Calculated properties

r²SCAN run on Sc₂O (I4₁/amd) finished: ρ(300 K) for 8 nm × 8 nm wire from r2SCAN = 55.6 uOhm cm
r²SCAN run on Ni₃PdZn₄ (I4/mmm) finished: ρ(300 K) for 8 nm × 8 nm wire from r2SCAN = 10.6 uOhm cm